crystal, space group, functional, result
La3Ni, Pnma, B3LYP, unit cell volume 521.0 Å³; number of atoms in the cell 16
Ta3O4N, C2/m, r2SCAN meta-GGA, unit cell volume (Z = 4) 390.1 Å³
O4Sc5Y3, #5, HSEsol, unit cell volume (Z = 2) 403.8 Å³; volume per atom 16.82 Å³
MgO3Si, #12, optB88-vdW, unit cell volume 204.8 Å³; number of formula units Z 4
Mn3FeZnAl3, P4mm, r2SCAN meta-GGA, unit-cell volume (Z = 1) 108.6 Å³; volume per atom 13.57 Å³
BBeLi2, #11, r2SCAN meta-GGA, unit cell volume (Z = 2) 104.7 Å³
O4SeTe, #84, HSE06+D3, cell volume V (Z = 4) 358.3 Å³
AlAs2AuCs2, #72, r2SCAN meta-GGA, unit-cell volume 765.6 Å³; number of formula units Z 4
Sn4SSe2Te, P4/mmm, SevenNet-l3i5 (machine-learned potential), unit cell volume 226.1 Å³; number of formula units Z 1
perite (BiClO2Pb), -, r2SCAN meta-GGA, unit cell volume (Z = 4) 394.8 Å³; volume per atom 19.74 Å³
CsPuSnCl6, C2, r²SCAN+rVV10, cell volume (18 atoms) 656.5 Å³; volume per atom 36.47 Å³
Nb3NiAl2C, Fd-3m, DFT (PBE), unit cell volume 1600 Å³; number of atoms in the cell 112
As2In6NPSb2, #8, HSE06 hybrid DFT, unit cell volume 656.0 Å³; number of atoms in the cell 24
CoCu5O6Sb, #9, PBE+U, volume of the unit cell (52 atoms) 601.6 Å³
Sr3Al2Sn2, Immm, r2SCAN meta-GGA, cell volume (Z = 2) 446.9 Å³
Ba3SnTi2O9, P-3m1, r2SCAN meta-GGA, unit cell volume (Z = 1) 197.7 Å³